Calculated properties

Task: estimate the r2SCAN result for ZnCrTeO6 (space group P-31c).
Answer: elastic constant C11 309 GPa, elastic constant C12 142 GPa, elastic constant C13 76.2 GPa, elastic constant C33 177 GPa, elastic constant C44 41.6 GPa and elastic constant C15 -12.2 GPa